r2SCAN+U run on monoclinic barium zirconium vanadium oxide Ba3Zr2VO9 (space group C2/m, No. 12) finished: molar heat capacity at constant volume at 50 K = 58 J/(mol K), molar heat capacity at constant volume at 100 K = 148 J/(mol K), molar heat capacity at constant volume at 200 K = 260 J/(mol K), molar heat capacity at constant volume at 298 K = 309 J/(mol K), molar heat capacity at constant volume at 600 K = 354 J/(mol K), molar heat capacity at constant volume at 1000 K = 366 J/(mol K)
r2SCAN run on monoclinic Mg2Te2O7 (space group Cm, No. 8) finished: molar heat capacity at constant volume at 50 K = 34 J/(mol K), molar heat capacity at constant volume at 100 K = 85 J/(mol K), molar heat capacity at constant volume at 200 K = 160 J/(mol K), molar heat capacity at constant volume at 298 K = 202 J/(mol K), molar heat capacity at constant volume at 600 K = 251 J/(mol K), molar heat capacity at constant volume at 1000 K = 265 J/(mol K)
r2SCAN+rVV10 run on ice XI (dihydrogen monoxide) (H2O) finished: molar heat capacity at constant volume at 50 K = 6.9 J/(mol K), molar heat capacity at constant volume at 100 K = 13.5 J/(mol K), molar heat capacity at constant volume at 200 K = 22.8 J/(mol K), molar heat capacity at constant volume at 298 K = 30.0 J/(mol K), molar heat capacity at constant volume at 600 K = 44.7 J/(mol K), molar heat capacity at constant volume at 1000 K = 55.2 J/(mol K) [measured: H2O (ice, P63/mmc): heat capacity = 36.75 J/(mol K) (273 K)]
r2SCAN run on cubic Ir-Sn compound Ir3Sn7 (space group Im-3m, No. 229) finished: molar heat capacity at constant volume at 50 K = 97 J/(mol K), molar heat capacity at constant volume at 100 K = 186 J/(mol K), molar heat capacity at constant volume at 200 K = 231 J/(mol K), molar heat capacity at constant volume at 298 K = 241 J/(mol K), molar heat capacity at constant volume at 600 K = 247 J/(mol K), molar heat capacity at constant volume at 1000 K = 249 J/(mol K)
r2SCAN run on trigonal SrZnAsO (space group P-3m1, No. 164) finished: molar heat capacity at constant volume at 50 K = 23.6 J/(mol K), molar heat capacity at constant volume at 100 K = 54.8 J/(mol K), molar heat capacity at constant volume at 200 K = 82.0 J/(mol K), molar heat capacity at constant volume at 298 K = 90.8 J/(mol K), molar heat capacity at constant volume at 600 K = 97.2 J/(mol K), molar heat capacity at constant volume at 1000 K = 98.8 J/(mol K)
r2SCAN run on CaCuIn2 (space group Cmcm) finished: molar heat capacity at constant volume at 50 K = 42.8 J/(mol K), molar heat capacity at constant volume at 100 K = 76.8 J/(mol K), molar heat capacity at constant volume at 200 K = 92.8 J/(mol K), molar heat capacity at constant volume at 298 K = 96.8 J/(mol K), molar heat capacity at constant volume at 600 K = 98.8 J/(mol K), molar heat capacity at constant volume at 1000 K = 99.6 J/(mol K)
r2SCAN+rVV10 run on C16H12N2O2 (space group P-1) finished: molar heat capacity at constant volume at 50 K = 54 J/(mol K), molar heat capacity at constant volume at 100 K = 106 J/(mol K), molar heat capacity at constant volume at 200 K = 189 J/(mol K), molar heat capacity at constant volume at 298 K = 278 J/(mol K), molar heat capacity at constant volume at 600 K = 490 J/(mol K), molar heat capacity at constant volume at 1000 K = 624 J/(mol K)
r2SCAN run on cubic hafnium dodecaboride (HfB12) (space group Fm-3m, No. 225) finished: molar heat capacity at constant volume at 50 K = 18 J/(mol K), molar heat capacity at constant volume at 100 K = 42 J/(mol K), molar heat capacity at constant volume at 200 K = 104 J/(mol K), molar heat capacity at constant volume at 298 K = 164 J/(mol K), molar heat capacity at constant volume at 600 K = 261 J/(mol K), molar heat capacity at constant volume at 1000 K = 299 J/(mol K)